## phenacite-type Ge$_{3}$N$_{4}$
r2SCAN, harmonic, at constant volume results
harmonic heat capacity at 298 K by r2SCAN: 114.1 J/(mol K)

## ordered Ba$_{0.5}$Sr$_{0.5}$Te (P4/mmm)
r2SCAN+rVV10 results
vibrational entropy (50 K): 18.6 J/(mol K)
vibrational entropy (100 K): 44.6 J/(mol K)
vibrational entropy (200 K): 76.6 J/(mol K)
vibrational entropy (298 K): 96.0 J/(mol K)
vibrational entropy (600 K): 130.6 J/(mol K)
vibrational entropy (1000 K): 156.0 J/(mol K)

## CsAuF$_{4}$ (Immm)
r²SCAN results
isochoric heat capacity (50 K): 56.4 J/(mol K)
isochoric heat capacity (100 K): 86.4 J/(mol K)
isochoric heat capacity (200 K): 115.2 J/(mol K)
isochoric heat capacity (298 K): 129.6 J/(mol K)
isochoric heat capacity (600 K): 143.4 J/(mol K)
isochoric heat capacity (1000 K): 147.6 J/(mol K)

## Ba$_{2}$BiMgS$_{5}$ (Cmc2$_{1}$)
r2SCAN+rVV10 results
energy above hull: 100 meV/atom
cohesive energy: 4.22 eV/atom
states at Fermi level: 0.51 per eV per atom
unenhanced Sommerfeld coefficient: 10.80 mJ/(mol K²)
density: 4.66 g/cm³
formation energy with spin-orbit coupling: -1.490 eV/atom

## CsUO$_{3}$F (P2$_{1}$/m)
r²SCAN results
vibrational entropy (50 K): 28.2 J/(mol K)
vibrational entropy (100 K): 69.0 J/(mol K)
vibrational entropy (200 K): 133.8 J/(mol K)
vibrational entropy (298 K): 181.2 J/(mol K)
vibrational entropy (600 K): 275.4 J/(mol K)
vibrational entropy (1000 K): 349.2 J/(mol K)

## Ta3V3C (Fd-3m)
first-order quasi-harmonic phonons in HSE06 (with r2SCAN's k-mesh correction) results
mean linear thermal expansion at 300 K by HSE06: 3.6 10⁻⁶/K
mean linear thermal expansion from 300 to 1000 K by HSE06: 3.9 10⁻⁶/K
mean Grüneisen parameter at 300 K by HSE06: 1.03
thermal pressure coefficient at 300 K by HSE06: 2.62 MPa/K
Reuss bulk modulus at 300 K by HSE06: 240.7 GPa
heat capacity at constant pressure at 300 K by HSE06: 152.6 J/(mol K)

## Zr4TiN5 (I4/m)
PET-MAD, by thermodynamic integration results
melting point by a universal potential: 3295 K
heat of fusion by a universal potential: 543 kJ/mol
change of volume on melting by a universal potential: 20.2 %

## C14H14CdN4S2 (P21/c)
r2SCAN+rVV10 results
isochoric heat capacity (50 K): 112 J/(mol K)
isochoric heat capacity (100 K): 192 J/(mol K)
isochoric heat capacity (200 K): 284 J/(mol K)
isochoric heat capacity (298 K): 364 J/(mol K)
isochoric heat capacity (600 K): 556 J/(mol K)
isochoric heat capacity (1000 K): 686 J/(mol K)